Computed values

r2SCAN meta-GGA run on tetragonal Co3Pd5 in P4/mmm finished: net magnetization = 0.84 T, P(E_F) = -64 %
r2SCAN+rVV10 run on monoclinic C10H10CoN4O4 in P21/c finished: net magnetization = 0.14 T
r2SCAN meta-GGA run on cubic F12K4Mg3Na in Im-3m finished: net magnetization = 0.043 T, P(E_F) = -98 %
r2SCAN meta-GGA run on Ni7PdPt4 in P-1 finished: net magnetization = 0.58 T, P(E_F) = -72 %